First-principles data

1. PdMnO2 (R-3m), on the lattice of PdCoO2: TM magnetic moment per atom 0.5 μB per atom
2. Zn$_2$Ti$_2$SnO$_7$ (Cmc2$_1$): r2SCAN Ti quadrupolar coupling constant C$_Q$ (absolute value) 18.6 MHz, highest nuclear quadrupole resonance frequency of titanium 3.97 MHz, main component V$_{zz}$ of the EFG tensor at Sn -16.0 ×10²¹ V/m², asymmetry parameter of the electric field gradient at Sn 0.27
3. Rb$_4$MgAs$_2$ (R-3m): r2SCAN+rVV10 valence-band separation E$_{v1}$ − E$_{v2}$ 0.19 eV
4. Cu$_2$HgGeSeS$_3$ (Cm): HSE06 + spin-orbit coupling intrinsic charge-carrier density (n$_i$, 600 K) 2e+15 per cm³, intrinsic charge-carrier density (n$_i$, 900 K) 9.5e+16 per cm³
5. Rb$_5$AuI$_4$ (I4/mmm), +0.5% (001) biaxial strain: AM05 V/N 51 A^3/atom
6. LaBi$_2$O$_4$Br (P4/mmm): r2SCAN G 34 GPa, E 88 GPa
7. Ru$_2$CrGa (Fm-3m): r2SCAN average Bader volume of Ru 16.2 Å³, average Bader volume of Cr 9.5 Å³, average Bader volume of Ga 11.0 Å³
8. ferroelectric LiNbO3 (R3c): WC lowest optical phonon frequency at Γ (imaginary shown as negative) 147.9 cm-1
9. Sr2Pt3 (Immm): r2SCAN unscreened plasma frequency 3.55 eV, Fermi velocity v$_F$ (rms) 5.79 ×10⁵ m/s, λ × ρ$_0$ 24.1 ×10⁻¹⁶ Ω m², min. plasma freq. 2.39 eV, largest intraband plasma frequency 4.48 eV, ρλ product along the best axis 15.6 ×10⁻¹⁶ Ω m²
10. CoMn$_5$S$_8$ (F-43m): r2SCAN log-log slope of magnetic moment versus volume 0.60, bulk modulus (K) 72.2 GPa
11. TiAlC$_2$ (P4/mmm): PET-OMat-S (machine-learned potential) V/N 10 A^3/atom
12. PrBO3 (Pnma), self-trapped hole: r2SCAN E$_{trap}$ 0.58 eV, level energy relative to the VBM (E − E$_{VBM}$) 1.83 eV, structural distortion energy ΔE$_{dist}$ 1.25 eV
13. SrAg$_4$Si$_2$ (Cmmm): r2SCAN unscreened plasma frequency 5.77 eV, Fermi velocity v$_F$ (rms) 8.51 ×10⁵ m/s, λ × ρ$_0$ 13.3 ×10⁻¹⁶ Ω m², min. plasma freq. 5.29 eV, largest intraband plasma frequency 6.57 eV, ρλ product along the best axis 10.9 ×10⁻¹⁶ Ω m²
14. PtCd$_4$ (Im-3m): r2SCAN V/N 24 A^3/atom
15. Cs3NdBi2Te6 (C2/m): r2SCAN+rVV10 electron effective mass m* 0.52 m_0
16. SrYCr$_2$O$_8$ (F222): HSE06 calculated direct gap E$_g$^dir 1.73 eV